Simulation summary

r2SCAN+rVV10 run on Ba6Pt2CuBr3 (C2/m) finished: unscreened plasma frequency = 2.61 eV, RMS Fermi velocity = 3.77 ×10⁵ m/s, ρ0λ product = 28.1 ×10⁻¹⁶ Ω m², min. plasma freq. = 1.28 eV, largest principal plasma frequency = 3.08 eV, product of resistivity and electron mean free path along the most favourable axis = 20.3 ×10⁻¹⁶ Ω m²
r²SCAN run on Ni3PdSc4 (No. 166) finished: lattice constant a = 4.513 Å, length of lattice vector c = 22.11 Å, density = 5.906 g/cm^3, mean nearest-neighbour distance = 2.710 Å
r2SCAN+rVV10 with HSE06 band edges run on FeSi(110) on top of cubic CdSe(110) finished: valence band discontinuity ΔEv (positive if higher in FeSi) = 1.18 eV, conduction band discontinuity ΔEc (positive if higher in FeSi) = 1.25 eV
HSE06 run on CuNb2Sb3 (No. 115), [001] axis strained uniaxially by +0.75% finished: softest optical mode frequency at q = 0 (negative if unstable) = 93.31 1/cm
r²SCAN run on ScHf2Zr4Ti (P4/mmm), neutral Ti-on-Sc antisite, 32-atom cell finished: density of states N(E) averaged over approximately EF ± 0.4 eV = 1.413 states/eV per atom
r2SCAN+U run on alpha-Cr2O4Sr(201), top layer Sr (out of SrO8), then 8 O (out of SrO8) and Sr2Cr8 finished: energy of filled surface states above the top of the valence band = 0.56 eV, depth of empty surface states below the conduction band minimum = 0.59 eV, mean in-plane tensile surface stress = 0.3 N/m
r2SCAN+rVV10 run on Li(111)/Ta2GaC(0001) interface finished: work of separation per unit area = 2.62 J/m2, shortest interatomic distance across the interface = 2.58 Å, Φ(Li) − Φ(Ta2GaC) = -1.59 eV
LDA run on Co2Fe2Ge (No. 166) finished: density of states N(E) averaged over approximately EF ± 0.2 eV = 0.827 states/eV per atom, spin polarization ratio near the Fermi energy = -44.41 %, maximum spin magnetic moment on a single atom = 2.443 μ_B
r2SCAN+U run on CrKO4Sn (No. 6) finished: n(Sn 5p) per atom summed over filled states = 0.9, centroid of the occupied Sn 5p PDOS (E_VBM = 0) = -4.28 eV, n(O 2p) per atom summed over filled states = 5.0, centroid of the occupied O 2p PDOS (E_VBM = 0) = -2.78 eV
r²SCAN run on HKO (No. 14) finished: Pugh's ratio B/G = 2.78, longitudinal sound velocity vL = 4.38 km s⁻¹, vt = 2.16 km s⁻¹, mean acoustic wave velocity = 2.42 km s⁻¹, T_Debye = 302 K, minimum lattice thermal conductivity = 0.85 W/(m·K)
LDA run on ordered MnGa0.25Al0.75 (No. 47), ferromagnetic (remark: doubtful: it includes the strain energy of another functional's geometry) finished: enthalpy of formation = -0.08 eV/atom
HSE06 run on monoclinic HfO2 (P21/c), S on O's site next to S on O's site (remark: a level of S_O–S_O may be missing) finished: μ_spin(q = +4) = 0 μ_B, μ_spin(q = +2) = 0 μ_B, μ_spin(q = 0) = 0 μ_B, μ_spin(q = -1) = 1 μ_B
r2SCAN+U run on 2H-AgNiO2 (P63/mmc) finished: CIELAB lightness = 52, redness (a*) = 8, colour coordinate b* = 8, chroma (C*ab) = 11
HISS run on CuPt9Zn2 (No. 123) finished: density of states N(E) averaged over approximately EF ± 0.4 eV = 0.578 states/eV per atom
r²SCAN run on GdK4Np3O12 (No. 229) finished: atomisation energy per atom = 5.71 eV/atom, density = 6.43 g/cm^3, ΔHf (incl. SOC) = -3.005 eV/atom
HSE06 with spin–orbit coupling run on ScAl3C3 (P63/mmc), electrons finished: S (900 K, doping 1e+18 cm⁻³) = -342 μV K⁻¹, S (900 K, doping 1e+19 cm⁻³) = -441 μV K⁻¹, S (900 K, doping 1e+20 cm⁻³) = -256 μV K⁻¹, S (900 K, doping 1e+21 cm⁻³) = -97 μV K⁻¹